Calculated properties

Q: What does r2SCAN meta-GGA give for sodium orthoplumbate (No. 2)?
A: The energy of formation is -1.43 eV per atom.

Task: estimate the r2SCAN meta-GGA result for indium monotelluride-II.
Answer: density of states within about 0.2 eV of the Fermi level 0.469 states/eV per atom and mean Fermi velocity 9.663 10⁵ m/s

Task: estimate the r2SCAN meta-GGA result for LuFeB4 (No. 65).
Answer: largest atomic moment 1.51 μB, magnetisation 0.30 T, size of the spin polarisation at Fermi level 8 % and lead of parallel spins over the best other order 1 meV per magnetic atom

Task: estimate the PBE0 result for RbBePO4 (Pna21).
Answer: theoretical least direct gap 7.75 eV, density 3.36 g/cm³ and energy above competing phases -80 meV/atom

Q: What does r2SCAN meta-GGA give for molybdenum (No. 229) ((001) biaxial strain, ε = -1.6%)?
A: The resistivity times mean free path, ρλ (in the basal plane) is 6.024 10⁻¹⁶ Ω m², the resistivity times mean free path, ρλ (along c) is 6.044 10⁻¹⁶ Ω m², the energy relative to the unstrained cell is 14.31 meV/atom and the mean in-plane stress, positive in tension is -9.334 GPa.

Task: estimate the HSE06 hybrid DFT result for Pb substituting for In (site 3 of 3) in In3GaAlP5 (R3m) (11.1% Pb) (remark: doubtful).
Answer: net spin moment of the cell 0.500 μB and largest spin moment on one atom 0.067 μB

Q: What does PET-OMat-S (machine-learned potential) give for gahnite (zinc aluminate) (+2.4% [001] uniaxial strain)?
A: The mean lattice thermal conductivity at 300 K is 20.32 W/(m K), the lattice thermal conductivity across the c axis at 300 K is 20.72 W/(m K), the lattice thermal conductivity along the c axis at 300 K is 19.53 W/(m K) and the mean lattice thermal conductivity at 300 K with a single isotope of each element is 20.84 W/(m K).
In the lab, unstrained ZnAl2O4 (Fd-3m) shows a thermal conductivity of 27.3 W/(m K) (ceramic, 97.0% dense, xenon flash).

Task: estimate the vdW-DF-cx result for TaSiC2 (No. 115).
Answer: energy of formation 0.01 eV per atom

Q: What does r2SCAN meta-GGA give for ScZrAl4 (R-3m)?
A: The volume is 17.8 Å³ per atom.

Task: estimate the GGA-PBEsol result for 2H-AgCoO2 (P63/mmc).
Answer: bulk modulus 188 GPa

Q: What does GGA-PBE give for beta-cadmium uranate?
A: The theoretical least direct gap is 2.01 eV.

Q: What does r2SCAN+rVV10 give for CsAgH2 (No. 123)?
A: The change of the mean refractive index with pressure is 69.94 10⁻³ per GPa, the largest stress-optic coefficient is 69 per TPa, the largest acousto-optic figure of merit for longitudinal sound is 204.24 10⁻¹⁵ s³/kg and the largest Brillouin figure n⁷p²/ρv is 1042.6 10⁻⁹ m² s/kg.

Q: What does VASP (PBEsol with hybrid band edges) give for 4H-SiC:Al,N ([Al] = 10^20.1 cm⁻³, [N] = 10^19 cm⁻³, growth temperature 1600 °C, anion share 1)?
A: The log10 of the holes per cm³ is 17.03, the log10 of the compensating charge per cm³ is 18.58 and the supersaturation is 0.368 eV.

Q: What does GW (G0W0 from PBEsol) give for magnesium zirconate (No. 99)?
A: The theoretical smallest direct gap is 4.191 eV.

Q: What does r2SCAN meta-GGA give for actinium (No. 225) (spin-unpolarized)?
A: The density is 8.15 g/cm³, the cohesive energy is 3.52 eV/atom and the states at Fermi level is 1.912 per eV per atom.
In experiments on Ac (fcc, Fm-3m), the density is 10.07 g/cm³ (298 K, X-ray).

Task: estimate the RPBE result for the Ho2PtZn(110) surface (No. 225).
Answer: adsorption energy of whole N2 in RPBE -0.24 eV

Q: What does HSE06 hybrid DFT give for TlBiO2 (No. 15)?
A: The theoretical band gap is 1.76 eV.

Q: What does r2SCAN meta-GGA give for Sc2NiAl4Si2 (No. 139)?
A: The density is 3.51 g/cm³, the cohesive energy is 4.64 eV/atom and the states at Fermi level is 0.32 per eV per atom.

Q: What does r2SCAN+rVV10 give for K2CuVSe4 (Fddd)?
A: The net moment is 0.00 μB per atom.

Q: What does RPBE give for tetragonal diplatinum silicide (under 6 GPa pressure)?
A: The lowest optical phonon at the zone centre (negative if imaginary) is 136.2 cm⁻¹.

Task: estimate the GGA-PBEsol result for hcp yttrium.
Answer: resistivity from phonons at 300 K (along c) 32.61 μΩ cm, electron-phonon coupling constant λ 0.669 and electrons' mean free path at 300 K 2.166 nm
In the lab, Y (P63/mmc) shows a resistivity of 35 μΩ cm (hexagonal, along c) and an electron–phonon coupling constant of 0.3 (α).

Task: estimate the r2SCAN+rVV10 result for RbAsSe2 (P-1).
Answer: theoretical least direct gap 1.82 eV

Q: What does GGA-PBE give for CsYO2 (No. 166)?
A: The theoretical least direct gap is 2.82 eV.

Q: What does r2SCAN meta-GGA give for VPtSi (No. 62)?
A: The density is 10.53 g/cm³, the energy above competing phases is -95 meV/atom and the cohesive energy is 5.79 eV/atom.